Calculated properties

Q: What does PBEsol give for FrAg3S2 (P-3m1)?
A: The conventional cell volume is 185.7 Å³, the number of atoms in the cell is 6 and the volume per atom is 30.95 Å³.

Task: estimate the PBE result for SnGe (Imm2).
Answer: unit-cell volume 602.5 Å³, number of formula units Z 10 and volume per atom 30.12 Å³

Q: What does r²SCAN+rVV10 give for MgIn2Te3I2 (P3m1)?
A: The unit-cell volume (8 atoms) is 278.2 Å³.

Q: What does MACE-MPA-0 (machine-learned potential) give for CsPdH3 (P6_3/mmc)?
A: The unit cell volume (10 atoms) is 173.4 Å³ and the volume per atom is 17.34 Å³.

Q: What does PET-OMat-S (machine-learned potential) give for Ru2AgCu5 (P3m1)?
A: The cell volume V (8 atoms) is 105.8 Å³ and the volume per atom is 13.23 Å³.

Task: estimate the MACE-MPA-0+D3(BJ) (machine-learned potential) result for Zr3Si3N8 (P-6).
Answer: unit cell volume (Z = 1) 183.8 Å³

Q: What does r2SCAN give for CmCrPo2O (C2/m)?
A: The cell volume V (20 atoms) is 480.4 Å³.

Task: estimate the r²SCAN+rVV10 result for Sr2Pd4InBi3 (P-4m2).
Answer: volume of the conventional unit cell 244.5 Å³ and number of atoms in the cell 10

Task: estimate the HSE06+D3 result for CTe2 (P42/mnm).
Answer: volume of the unit cell (Z = 2) 244.8 Å³ and volume per atom 40.79 Å³

Q: What does r2SCAN give for MoPt3 (I4/mmm)?
A: The unit cell volume is 121.3 Å³, the number of formula units Z is 2 and the volume per atom is 15.16 Å³.

Q: What does PBEsol give for ZrNH (F-43m)?
A: The cell volume (Z = 4) is 122.4 Å³ and the volume per atom is 10.20 Å³.

Task: estimate the LDA result for Ti2NbTa2C5 (R3m).
Answer: volume of the unit cell (hexagonal axes) 311.9 Å³ and number of atoms in the cell 30